Calculated properties

SrZnGa2Al (I-4m2, tetragonal) | r²SCAN (remark: metallic, and in good metals electrons carry most of the heat) | bulk/shear modulus ratio: 1.24 | longitudinal elastic wave velocity (v_l): 4.98 km s⁻¹ | transverse sound velocity: 3.11 km s⁻¹ | Debye velocity: 3.43 km s⁻¹ | Θ_D: 373 K | minimum phonon thermal conductivity: 0.83 W/(m·K)
Y2ScCrS6 (P2_1/c, monoclinic) | r²SCAN | bulk/shear modulus ratio: 1.95 | longitudinal elastic wave velocity (v_l): 6.14 km s⁻¹ | transverse sound velocity: 3.38 km s⁻¹ | Debye velocity: 3.77 km s⁻¹ | Θ_D: 413 K | minimum phonon thermal conductivity: 0.97 W/(m·K)
GeV2O6 (P-1, triclinic) | r²SCAN+U | bulk/shear modulus ratio: 2.21 | longitudinal elastic wave velocity (v_l): 7.14 km s⁻¹ | transverse sound velocity: 3.79 km s⁻¹ | Debye velocity: 4.24 km s⁻¹ | Θ_D: 579 K | minimum phonon thermal conductivity: 1.7 W/(m·K)
LaYZn2As2O2 (P4mm, tetragonal) | r²SCAN | bulk/shear modulus ratio: 2.33 | longitudinal elastic wave velocity (v_l): 4.46 km s⁻¹ | transverse sound velocity: 2.33 km s⁻¹ | Debye velocity: 2.60 km s⁻¹ | Θ_D: 295 K | minimum phonon thermal conductivity: 0.73 W/(m·K)
In5Ga4 (C2/m) | r²SCAN (remark: metallic, and in good metals electrons carry most of the heat) | bulk/shear modulus ratio: 5.99 | longitudinal elastic wave velocity (v_l): 2.87 km s⁻¹ | transverse sound velocity: 1.06 km s⁻¹ | Debye velocity: 1.21 km s⁻¹ | Θ_D: 126 K | minimum phonon thermal conductivity: 0.34 W/(m·K)
Ca6As3O2 (I4/mmm) | r²SCAN (remark: metallic, and in good metals electrons carry most of the heat) | bulk/shear modulus ratio: 1.85 | longitudinal elastic wave velocity (v_l): 5.55 km s⁻¹ | transverse sound velocity: 3.11 km s⁻¹ | Debye velocity: 3.47 km s⁻¹ | Θ_D: 366 K | minimum phonon thermal conductivity: 0.83 W/(m·K)
ZnAu2F12 (C2/c) | r²SCAN | bulk/shear modulus ratio: 1.91 | longitudinal elastic wave velocity (v_l): 2.97 km s⁻¹ | transverse sound velocity: 1.65 km s⁻¹ | Debye velocity: 1.84 km s⁻¹ | Θ_D: 232 K | minimum phonon thermal conductivity: 0.63 W/(m·K)
CsDySiS4 (P2_12_12_1, orthorhombic) | r²SCAN+rVV10 | bulk/shear modulus ratio: 1.88 | longitudinal elastic wave velocity (v_l): 3.47 km s⁻¹ | transverse sound velocity: 1.94 km s⁻¹ | Debye velocity: 2.16 km s⁻¹ | Θ_D: 216 K | minimum phonon thermal conductivity: 0.46 W/(m·K)